{"compound": "O₃Pb₂", "space_group": "P2₁/c", "method": "DD-RSH-CAM with spin-orbit coupling", "theoretical excess of the smallest direct bandgap over the fundamental bandgap at the DD-RSH-CAM level [eV]": 0.20}
{"compound": "(C5H6N5)2Cl2·H2O", "space_group": "P2/c", "method": "DD-RSH-CAM", "theoretical excess of the smallest direct bandgap over the fundamental bandgap at the DD-RSH-CAM level [eV]": 0.00}